Calculations on Sn₆SeS₅ in C2/m with r2SCAN+rVV10 yield a Sn 5s partial density of states at the Fermi level per eV per Sn atom of 0.001, a Sn 5p partial density of states at the Fermi level per eV per Sn atom of 0.002, a Se 4p partial density of states at the Fermi level per eV per Se atom of 0.001 and a S 3p partial density of states at the Fermi level per eV per S atom of 0.001.